Computed values

* V<sub>6</sub>CuAl<sub>5</sub> (space group Immm): r2SCAN net magnetic moment 0.00 μB/formula unit
* Li2BaGeTe4 (space group I-42m): HSE06+D3 magnetic moment 0.00 μB per formula unit
* antifluorite Li<sub>2</sub>Te: r2SCAN+rVV10 magnetic moment 0.00 μB per formula unit
* TiNb8C8 (space group P-31m): r2SCAN net magnetic moment 0.00 μB per formula unit
* Pb2CrSbO6 (space group C2/m): PBEsol (remark: another spin order may be lower) magnetic moment 3.0 μB/formula unit
* rock-salt CrN: PBEsol+SOC (remark: not the ground state) magnetic moment per formula unit 1.86 μB
* DyCoGe<sub>3</sub> (space group I4mm): r2SCAN (remark: 4f moments left out) net moment 0.00 μB/formula unit
* Al3BN4 (space group Pmn21): r2SCAN magnetic moment 0.00 μB per formula unit
* MgCd<sub>7</sub>O<sub>8</sub> (space group Cm): HSE06 magnetic moment 0.00 μB per formula unit
* cubic Laves phase YCo<sub>2</sub> (space group Fd-3m): MGGAC total magnetic moment 1.87 μB/formula unit
* Cu<sub>6</sub>HfWTe<sub>4</sub>Se<sub>4</sub> (space group F-43m): r2SCAN total spin moment 0.00 μB/formula unit
* InV<sub>2</sub>O<sub>5</sub> (space group Cmcm): r2SCAN (remark: the magnetic order is undecided) total spin moment 3.00 μB per formula unit
* strontianite (SrCO<sub>3</sub>) (space group Pnma): r2SCAN net moment 0.00 μB/formula unit
* Ti<sub>2</sub>FeN (space group R-3m): r2SCAN+rVV10 (remark: other calculations of this phase find no net moment) magnetic moment 1.29 μB/formula unit
* Pb<sub>3</sub>Te<sub>2</sub>I<sub>2</sub> (space group C2/m): r2SCAN+rVV10 total spin moment 0.00 μB per formula unit
* VOF (space group Pmn21): r2SCAN+U magnetic moment 2.00 μB/formula unit
* MgVO<sub>2</sub> (space group C2/m): MS-PBEl total magnetic moment 0.00 μB/formula unit
* Rh<sub>6</sub>CuIn<sub>5</sub> (space group Cmmm): r2SCAN total magnetic moment 0.00 μB/formula unit
* Eu2CrMnBi4 (space group Imm2): r2SCAN total magnetic moment per formula unit 0.43 Bohr magnetons
* Sr<sub>2</sub>Pt<sub>2</sub>BBr<sub>2</sub> (space group I4/mmm): r2SCAN net moment per formula unit 0.00 μB
* TiAlTa<sub>2</sub>O<sub>8</sub> (space group I-4): r2SCAN (remark: another spin order may be lower) magnetic moment 1.00 μB/formula unit
* Ti<sub>7</sub>Sn<sub>4</sub> (space group Pm): r2SCAN net moment per formula unit 2.62 μB
* InGa<sub>11</sub>B<sub>4</sub>O<sub>24</sub> (space group Pm): r2SCAN net magnetic moment 0.00 μB per formula unit
* NaBa3Pu2O9 (space group Cm): r2SCAN net magnetic moment 0.00 μB per formula unit
* Co<sub>2</sub>Al<sub>3</sub> (space group I4/mmm): r2SCAN (remark: other calculations of this phase find no net moment) total spin moment 1.14 μB per formula unit
* TlTbF<sub>6</sub> (space group Amm2): r2SCAN+rVV10 (remark: 4f moments left out) magnetic moment 0.00 μB per formula unit
* InGa3O6 (space group C2/c): r2SCAN total spin moment per formula unit 0.00 μB
* BaPdH (space group P2<sub>1</sub>/c): r2SCAN total magnetic moment per formula unit 0.00 μB
* Ga2SbP (space group I-42d): HSE06 net magnetic moment 0.00 μB per formula unit
* Ca<sub>3</sub>UO<sub>6</sub> (space group R-3): HSE06 net moment per formula unit 0.00 μB
* BaSrTh2N4 (space group P-6m2): r2SCAN+rVV10 net moment 0.00 μB/formula unit
* Cs<sub>4</sub>GeI<sub>3</sub>Br<sub>3</sub> (space group R3c): r2SCAN+rVV10 magnetic moment per formula unit 0.00 μB